Bi2Ge2Se5 in P-3m1 / HSE06+SOC / intrinsic Seebeck coefficient at 300 K with DOS scattering: -332 uV/K / intrinsic Seebeck coefficient at 600 K with DOS scattering: -235 uV/K / intrinsic Seebeck coefficient at 900 K with DOS scattering: -176 uV/K
Ag2CdSiSe2S2 in Fmm2 / HSE06+SOC / intrinsic Seebeck coefficient at 900 K with DOS scattering: -852 uV/K
KZn4P3 in R-3m / r2SCAN+SOC (remark: The undoped crystal's own electrons and holes change the coefficient by 10 μV/K or more up to 10¹⁸ per cm³ at 600 K and up to 10¹⁹ at 900 K, and the second set's often at heavier doping and lower temperature too. Those values, of which some even have their sign reversed, hang on the gap, and on giving electrons and holes the same relaxation time. r2SCAN usually makes a gap too narrow. HSE06 gives these bands a gap of 1.17 eV) / intrinsic Seebeck coefficient at 600 K with DOS scattering: 93 uV/K
NbO2 in I41/a / HSE06+SOC / intrinsic Seebeck coefficient at 900 K with DOS scattering: -715 uV/K
LaAgZnAs2 in P3m1 / r2SCAN+SOC (remark: The undoped crystal's own electrons and holes change the coefficient by 10 μV/K or more up to 10¹⁸ per cm³ at 600 K and up to 10¹⁹ at 900 K, and the second set's often at heavier doping and lower temperature too. Those values hang on the gap, and on giving electrons and holes the same relaxation time. r2SCAN usually makes a gap too narrow. HSE06 gives these bands a gap of 0.71 eV) / intrinsic Seebeck coefficient at 300 K with DOS scattering: -3 uV/K / intrinsic Seebeck coefficient at 600 K with DOS scattering: 138 uV/K / intrinsic Seebeck coefficient at 900 K with DOS scattering: 160 uV/K
Sr4N2S in Cmcm / r2SCAN+SOC (remark: The undoped crystal's own electrons and holes change the coefficient by 10 μV/K or more up to 10¹⁹ per cm³ at 900 K, and the second set's often at heavier doping and lower temperature too. Those values, of which some even have their sign reversed, hang on the gap, and on giving electrons and holes the same relaxation time. r2SCAN usually makes a gap too narrow. HSE06 gives these bands a gap of 1.32 eV) / intrinsic Seebeck coefficient at 600 K with DOS scattering: -719 uV/K / intrinsic Seebeck coefficient at 900 K with DOS scattering: -475 uV/K
W3MoTe6Se2 in P3m1 / HSE06+SOC / intrinsic Seebeck coefficient at 300 K with DOS scattering: -276 uV/K / intrinsic Seebeck coefficient at 600 K with DOS scattering: -148 uV/K / intrinsic Seebeck coefficient at 900 K with DOS scattering: -133 uV/K
KMgBi in P4/nmm / r2SCAN+SOC (remark: The undoped crystal's own electrons and holes change the coefficient by 10 μV/K or more up to 10¹⁸ per cm³ at 600 K and up to 10¹⁹ at 900 K, and the second set's often at heavier doping and lower temperature too. Those values, of which some even have their sign reversed, hang on the gap, and on giving electrons and holes the same relaxation time. r2SCAN usually makes a gap too narrow. HSE06 gives these bands a gap of 0.46 eV) / intrinsic Seebeck coefficient at 300 K with DOS scattering: -787 uV/K / intrinsic Seebeck coefficient at 600 K with DOS scattering: -394 uV/K / intrinsic Seebeck coefficient at 900 K with DOS scattering: -264 uV/K
Cu2HgGeSeS3 in Cm / r2SCAN+SOC (remark: The undoped crystal's own electrons and holes change the coefficient by 10 μV/K or more up to 10¹⁸ per cm³ at 300 K, up to 10¹⁹ at 600 K and up to 10²⁰ at 900 K, and the second set's often at heavier doping and lower temperature too. Those values, of which some even have their sign reversed, hang on the gap, and on giving electrons and holes the same relaxation time. r2SCAN usually makes a gap too narrow. HSE06 gives these bands a gap of 0.95 eV) / intrinsic Seebeck coefficient at 300 K with DOS scattering: -325 uV/K / intrinsic Seebeck coefficient at 600 K with DOS scattering: -148 uV/K / intrinsic Seebeck coefficient at 900 K with DOS scattering: -98 uV/K
MgPt3O6 in Cmmm / r2SCAN+SOC (remark: The undoped crystal's own electrons and holes change the coefficient by 10 μV/K or more up to 10¹⁹ per cm³ at 600 K and up to 10²⁰ at 900 K, and the second set's often at heavier doping and lower temperature too. Those values hang on the gap, and on giving electrons and holes the same relaxation time. r2SCAN usually makes a gap too narrow. HSE06 gives these bands a gap of 1.21 eV) / intrinsic Seebeck coefficient at 300 K with DOS scattering: 793 uV/K / intrinsic Seebeck coefficient at 600 K with DOS scattering: 503 uV/K / intrinsic Seebeck coefficient at 900 K with DOS scattering: 378 uV/K
Cu2ZrSeS2 in C2/m / r2SCAN+SOC (remark: The undoped crystal's own electrons and holes change the coefficient by 10 μV/K or more up to 10¹⁸ per cm³ at 600 K and up to 10¹⁹ at 900 K, and the second set's often at heavier doping and lower temperature too. Those values hang on the gap, and on giving electrons and holes the same relaxation time. r2SCAN usually makes a gap too narrow. HSE06 gives these bands a gap of 1.23 eV) / intrinsic Seebeck coefficient at 900 K with DOS scattering: -95 uV/K